Calculated properties

We ran DFT-r2SCAN on Sr2Ir5B4 in Fmmm, no. 69 and found that its unit cell volume is 635.4 Å³, its number of formula units Z is 4 and its volume per atom is 14.44 Å³.
When Au6Si in R-3m, no. 166 is calculated with DFT-PBEsol, the unit cell volume (hexagonal axes) is 353.1 Å³ and the number of formula units Z is 3.
When In8As7NS32 in P-4, no. 81 is calculated with r²SCAN+rVV10, the unit cell volume is 1188 Å³ and the number of formula units Z is 1.
When CrVI2Br2 in C2/c is calculated with r²SCAN+U+rVV10, the unit cell volume (Z = 4) is 708.0 Å³.
We ran PET-OMAD-S (machine-learned potential) on Hf3Zr3WN7 in I4mm, no. 107 and found that its unit cell volume is 317.3 Å³, its number of formula units Z is 2 and its volume per atom is 11.33 Å³.
When RbPb2BiO4 in C2, no. 5 is calculated with DFT-r2SCAN, the unit cell volume is 671.4 Å³, the number of atoms in the cell is 32 and the volume per atom is 20.98 Å³.
When CuBeTe2 in P-4m2, no. 115 is calculated with optB86b-vdW, the unit cell volume is 94.44 Å³, the number of atoms in the cell is 4 and the volume per atom is 23.61 Å³.
When Ba4AgAuO6 in Cmcm is calculated with DFT-r2SCAN, the unit cell volume is 879.8 Å³, the number of formula units Z is 4 and the volume per atom is 18.33 Å³.